crystal, space group, functional, shear modulus [GPa], modulus of elasticity [GPa], Poisson ratio, mass density [g/cc], bulk modulus of elasticity [GPa], universal anisotropy index A^U
BaCaPb, "Pnma, orthorhombic", r2SCAN, 18.6, 45.6, 0.23, 5.47, 27.5, 0.32
Y4CuTeSe2, "P2/m, monoclinic", r2SCAN+rVV10, 35.4, 91.3, 0.29, 5.85, 72.0, 1.8
NbFe6Al5, "Immm, orthorhombic", r2SCAN, 85.0, 203, 0.19, 6.08, 109, 0.79
Sr2SiSe4, "P21/m, monoclinic", r2SCAN+rVV10, 16.7, 43.5, 0.30, 4.48, 35.8, 1.6